According to GGA-PBEsol, Ag₂HgSiTeSe₃ in Pmn2₁ has a mean distance from Se to its 4 nearest neighbours of 2.560 Å.